{"compound": "GaAlAs₂", "space_group": "Pmn2₁, #31", "method": "GGA-PBE", "volume of the unit cell [Å³]": 190.3, "number of formula units Z": 2}
{"compound": "cubic perovskite SrSiO₃", "method": "revTPSS", "volume of the unit cell (5 atoms) [Å³]": 49.52}
{"compound": "BaSrTi₂O₆", "space_group": "Amm2, #38", "method": "GGA-PBEsol", "volume of the unit cell [Å³]": 244.5, "number of atoms in the cell": 20}
{"compound": "CaGaSiH", "space_group": "P3m1, #156", "method": "GGA-PBEsol", "volume of the unit cell [Å³]": 65.79, "number of formula units Z": 1}
{"compound": "Hf₂ZrTiO₈", "space_group": "Imm2, #44", "method": "r2SCAN meta-GGA", "volume of the unit cell [Å³]": 288.7, "number of formula units Z": 2, "volume per atom [Å³]": 12.03}
{"compound": "NiAu₂CdZn₄", "space_group": "R-3m, #166", "method": "GGA-PBEsol", "volume of the unit cell (hexagonal axes) [Å³]": 356.0, "number of atoms in the cell": 24}
{"compound": "UAs", "space_group": "Pm-3m", "method": "MACE-MPA-0 (machine-learned potential)", "volume of the unit cell (Z = 1) [Å³]": 42.55}
{"compound": "SrMg₃Ag₂", "space_group": "C2/m, #12", "method": "r2SCAN meta-GGA", "volume of the unit cell (24 atoms) [Å³]": 598.1}
{"compound": "MnV₂O₃", "space_group": "C2/m, #12", "method": "r2SCAN meta-GGA", "volume of the unit cell [Å³]": 120.7, "number of formula units Z": 2}
{"compound": "Zn₄OS₃", "space_group": "P-43m, #215", "method": "r2SCAN meta-GGA", "volume of the unit cell [Å³]": 138.8, "number of formula units Z": 1}
{"compound": "ZnAl₂Cl₈", "space_group": "C2/m, #12", "method": "r2SCAN+rVV10", "volume of the unit cell [Å³]": 554.2, "number of formula units Z": 2, "volume per atom [Å³]": 25.19}
{"compound": "MnRhCoAl", "space_group": "F-43m, #216", "method": "DFT-LDA", "volume of the unit cell [Å³]": 190.4, "number of formula units Z": 4, "volume per atom [Å³]": 11.90}